DFT results

AlTa2O6 in P42/mnm
functional: r2SCAN
Δa/a$_{0}$ in percent at a ΔV/V$_{0}$ of 1%: 0.36
percentage change in lattice constant c for a volume change of 1%: 0.28

P$_{4}$ON$_{6}$ in Pnnm, orthorhombic
functional: r2SCAN
Δa/a$_{0}$ in percent at a ΔV/V$_{0}$ of 1%: 0.61
Δb/b (%) per 1% ΔV/V: 0.26
percentage change in lattice constant c for a volume change of 1%: 0.13

Ca$_{3}$Sn$_{2}$O$_{7}$ in Cmc2$_{1}$, orthorhombic
functional: r2SCAN
Δa/a$_{0}$ in percent at a ΔV/V$_{0}$ of 1%: 0.32
Δb/b (%) per 1% ΔV/V: 0.37
percentage change in lattice constant c for a volume change of 1%: 0.31

SrPd in Cmcm, orthorhombic
functional: r2SCAN
Δa/a$_{0}$ in percent at a ΔV/V$_{0}$ of 1%: 0.38
Δb/b (%) per 1% ΔV/V: 0.34
percentage change in lattice constant c for a volume change of 1%: 0.27

RbSn2Cl5 in I4/mcm
functional: r2SCAN+rVV10
Δa/a$_{0}$ in percent at a ΔV/V$_{0}$ of 1%: 0.24
percentage change in lattice constant c for a volume change of 1%: 0.53

Ba4Nb2O9 in P-3m1
functional: r2SCAN
Δa/a$_{0}$ in percent at a ΔV/V$_{0}$ of 1%: 0.27
percentage change in lattice constant c for a volume change of 1%: 0.46

WGe$_{2}$ in Pnma, orthorhombic
functional: r2SCAN
Δa/a$_{0}$ in percent at a ΔV/V$_{0}$ of 1%: 0.38
Δb/b (%) per 1% ΔV/V: 0.36
percentage change in lattice constant c for a volume change of 1%: 0.26

Sr$_{2}$Cu$_{2}$TeO$_{6}$Br$_{2}$ in P2$_{1}$/c, monoclinic
functional: r2SCAN
Δa/a$_{0}$ in percent at a ΔV/V$_{0}$ of 1%: 0.64
Δb/b (%) per 1% ΔV/V: 0.08
percentage change in lattice constant c for a volume change of 1%: 0.28

Ag$_{4}$ZrSe$_{4}$ in I$\bar{4}$2m, tetragonal
functional: r2SCAN+rVV10
Δa/a$_{0}$ in percent at a ΔV/V$_{0}$ of 1%: 0.23
percentage change in lattice constant c for a volume change of 1%: 0.54

TlSbF$_{4}$ in P2$_{1}$/c, monoclinic
functional: r2SCAN
Δa/a$_{0}$ in percent at a ΔV/V$_{0}$ of 1%: 0.06
Δb/b (%) per 1% ΔV/V: 0.36
percentage change in lattice constant c for a volume change of 1%: 0.50

KIrF$_{6}$ in R$\bar{3}$, rhombohedral
functional: r2SCAN
remark: In frozen waves, with the same functional and other k-points, the mode nearest to the one at 496 cm⁻¹ lies at 606, so that frequency is doubtful
Δa/a$_{0}$ in percent at a ΔV/V$_{0}$ of 1%: 0.32
percentage change in lattice constant c for a volume change of 1%: 0.36

kesterite AgCuZnSnSe$_{4}$
functional: r2SCAN+rVV10
Δa/a$_{0}$ in percent at a ΔV/V$_{0}$ of 1%: 0.34
percentage change in lattice constant c for a volume change of 1%: 0.33

CoCr$_{2}$Se$_{4}$ in C2/m, monoclinic
functional: r2SCAN
Δa/a$_{0}$ in percent at a ΔV/V$_{0}$ of 1%: 0.44
Δb/b (%) per 1% ΔV/V: 0.29
percentage change in lattice constant c for a volume change of 1%: 0.32

ZrCo$_{6}$Ge$_{6}$ in P6/mmm, hexagonal
functional: r2SCAN
Δa/a$_{0}$ in percent at a ΔV/V$_{0}$ of 1%: 0.39
percentage change in lattice constant c for a volume change of 1%: 0.22

rhombohedral Sb$_{2}$Se$_{3}$
functional: r2SCAN+rVV10
Δa/a$_{0}$ in percent at a ΔV/V$_{0}$ of 1%: 0.15
percentage change in lattice constant c for a volume change of 1%: 0.70

BaMnF5 in P212121
functional: r2SCAN+U
Δa/a$_{0}$ in percent at a ΔV/V$_{0}$ of 1%: 0.67
Δb/b (%) per 1% ΔV/V: 0.17
percentage change in lattice constant c for a volume change of 1%: 0.16